1. trigonal In$_{2}$Ti$_{6}$N (P-3m1, no. 164): PBEsol+DMFT largest lasting magnetic moment of any d shell in the paramagnetic regime 0.303 Bohr magnetons, largest equal-time local magnetic moment of any d shell 1.657 Bohr magnetons, ratio of the quasiparticle effective mass to the band mass 1.383
2. tetragonal Zn$_{7}$Zr (P4/mmm, no. 123): r²SCAN interband imaginary permittivity ε″ at 3 eV 21, interband imaginary permittivity ε″ at 5 eV 8.1
3. monoclinic TaK$_{5}$O$_{5}$ (C2/c, no. 15): r²SCAN Ta-site V$_{zz}$ -23.7 ×10²¹ V/m², electric field gradient asymmetry η at the tantalum nucleus 0.09, unsigned quadrupole coupling constant (QCC) of Ta 1816 MHz, frequency of the uppermost Ta NQR line 389 MHz
4. orthorhombic Al$_{2}$Ba$_{3}$F$_{12}$ (Pnnm, no. 58), vacant fluorine site, at (0.04, 0.86, 0), Wyckoff 4g, synthesis conditions most conducive to this defect: r2SCAN with HSE06 band edges ΔE$_{f}$(q = +1) with the Fermi energy at the VBM -5.80 eV, ΔE$_{f}$(q = 0) with the Fermi energy at the VBM 1.33 eV, ΔE$_{f}$(q = -1) with the Fermi energy at the VBM 9.81 eV
5. tetragonal AlGaSc$_{3}$N$_{5}$ (I4mm, no. 107), constrained to the Sc$_{3}$InAlN$_{5}$ lattice: PET-MAD-S 1.6 (machine-learned potential) lowest Γ-point phonon frequency excluding acoustic modes (imaginary reported as negative) -157.5 1/cm
6. monoclinic Nb$_{2}$SiTe$_{4}$ (P2$_{1}$/c, no. 14): r2SCAN+rVV10 density ρ 6.62 g/cm3, ΔE vs. competing phases -28 meV per atom, cohesive energy 4.59 eV atom⁻¹
7. trigonal PdAgNaF$_{6}$ (P-31c, no. 163): r²SCAN in-plane (ab) hole effective mass 3.6 m₀, hole effective mass along the c axis 2.0 m₀
8. monoclinic Ti$_{4}$Fe$_{2}$Ba$_{2}$O$_{13}$ (C2/m, no. 12): r2SCAN+U electron density-of-states effective mass 14 m₀, CB effective density of states at room temperature 1.3e+21 cm⁻³, energy of the next same-spin conduction band above the lowest conduction band 0.00 eV, hole effective mass 5.1 m₀, m$_{dh}$* 8.7 m₀, N$_{v}$ at room temperature 6.4e+20 cm⁻³